Task: estimate the DFT-r2SCAN result for CaMg2Ag4 [I4/mmm].
Answer: unit cell volume 283.6 Å³ and number of formula units Z 2

Q: What does DFT-PBEsol give for layered antiperovskite Li7O2Br3?
A: The unit cell volume (24 atoms) is 327.6 Å³.

Q: What does DFT-r2SCAN give for indium molybdenum nitride (InMo2N3) [P-6m2, #187]?
A: The unit cell volume (12 atoms) is 142.7 Å³.

Task: estimate the DFT-r2SCAN result for the La-Mg-Ag-Ga compound La2MgAg4Ga3 [P-4m2, #115].
Answer: cell volume V (Z = 1) 217.3 Å³ and volume per atom 21.73 Å³

Q: What does rev-vdW-DF2 give for BaSrPBr [R3m, #160]?
A: The cell volume V (hexagonal axes, Z = 3) is 406.4 Å³.

Q: What does DFT-r2SCAN give for Ba2Fe4OS5 [Pmc21, #26]?
A: The conventional cell volume (Z = 2) is 513.4 Å³.

Q: What does PET-OMAD-S (machine-learned potential) give for tantalum gallium carbide (Ta3GaC2) [P63/mmc, #194]?
A: The unit cell volume (Z = 2) is 155.7 Å³ and the volume per atom is 12.98 Å³.

Task: estimate the SevenNet-l3i5 (machine-learned potential) result for InAlPAs [R3m, #160].
Answer: unit cell volume (hexagonal axes, 12 atoms) 296.6 Å³

Q: What does MS2 give for titanium molybdenum aluminum nitride (TiMoAlN) [P-6m2, #187]?
A: The unit cell volume (8 atoms) is 104.2 Å³ and the volume per atom is 13.03 Å³.

Task: estimate the DFT-PBEsol result for niobium monophosphide [P63/mmc, #194].
Answer: unit cell volume (Z = 4) 126.3 Å³ and volume per atom 15.79 Å³

Q: What does DFT-PBEsol give for rhenium ditelluride [Pa-3, #205]?
A: The cell volume V is 271.8 Å³ and the number of formula units Z is 4.

Task: estimate the PET-OMAD-S (machine-learned potential) result for Zr8CuRuRh2 [I4/mmm].
Answer: cell volume 446.4 Å³, number of formula units Z 2 and volume per atom 18.60 Å³

Task: estimate the DFT-r2SCAN result for cesium palladium platinum selenide (Cs2PdPt2Se4) [Fmmm, #69].
Answer: unit cell volume 1076 Å³ and number of atoms in the cell 36

Task: estimate the DFT-r2SCAN result for Li6O(AsO4)Br [F-43m, #216].
Answer: volume of the unit cell (Z = 4) 599.0 Å³

Q: What does OFR2 give for chalcostibite copper antimony disulphide [Pnma, #62]?
A: The unit-cell volume is 325.8 Å³ and the number of atoms in the cell is 16.

Q: What does SevenNet-0 (machine-learned potential) give for TaMn2Al [Fm-3m]?
A: The cell volume V is 216.0 Å³ and the number of atoms in the cell is 16.

Q: What does WC give for AuAlTeSe [P4/nmm, #129]?
A: The unit-cell volume is 182.8 Å³ and the number of formula units Z is 2.

Task: estimate the PBE+D3(BJ) result for tin copper oxide (SnCuO2) [P4mm, #99].
Answer: conventional cell volume (Z = 1) 60.36 Å³

Q: What does DFT-r2SCAN give for gadolinium tungsten nitride (GdWN3) [Pna21, #33]?
A: The unit cell volume (20 atoms) is 244.8 Å³.

Q: What does DFT-r2SCAN give for WMoCSi [P3m1, #156]?
A: The cell volume V (4 atoms) is 50.06 Å³ and the volume per atom is 12.52 Å³.

Task: estimate the SevenNet-l3i5 (machine-learned potential) result for barium cerium cobalt oxide (BaCeCo2O6) [P4/mmm, #123].
Answer: unit cell volume 117.8 Å³ and number of atoms in the cell 10

Q: What does rVV10 give for HfS2Br2 [P-1, #2]?
A: The unit cell volume (Z = 2) is 262.5 Å³.

Q: What does DFT-r2SCAN give for nickel sulfide (Ni3S) [C2/m, #12]?
A: The volume of the unit cell (Z = 4) is 187.4 Å³ and the volume per atom is 11.71 Å³.

Task: estimate the DFT-r2SCAN result for cobalt zinc boride (CoZnB) [Cmcm, #63].
Answer: conventional cell volume 1549 Å³ and number of atoms in the cell 156

Task: estimate the TM result for cesium silver gold selenide (Cs6AgAuSe2) [P-6m2, #187].
Answer: unit-cell volume 533.2 Å³, number of atoms in the cell 10 and volume per atom 53.32 Å³

Q: What does DFT-HSE06 give for the Sc-Pd-Ag compound Sc2PdAg [Fm-3m, #225]?
A: The cell volume V (16 atoms) is 304.5 Å³.

Q: What does DFT-r2SCAN give for barium yttrium titanium oxide (Ba4Y2Ti4O15) [R3, #146]?
A: The unit cell volume (hexagonal axes) is 2000 Å³ and the number of formula units Z is 6.

Task: estimate the DFT-PBEsol result for the Ca-Cu-Sn compound CaCu2Sn2 [C2/m, #12].
Answer: conventional cell volume (10 atoms) 206.6 Å³

Task: estimate the r2SCAN+rVV10 result for SnSb4Te7 [P-3m1].
Answer: volume of the unit cell (Z = 1) 390.8 Å³

Q: What does DFT-PBEsol give for the Mn-Pt-Ni compound MnPt5Ni6 [Cmmm, #65]?
A: The cell volume V (24 atoms) is 302.5 Å³ and the volume per atom is 12.61 Å³.

Task: estimate the PET-OMAD-S (machine-learned potential) result for SiSnO4 [P21/c, #14].
Answer: unit cell volume 117.9 Å³ and number of formula units Z 2

Task: estimate the SevenNet-l3i5 (machine-learned potential) result for rubidium nickel bromide (Rb2NiBr5) [I4mm, #107].
Answer: conventional cell volume (16 atoms) 570.1 Å³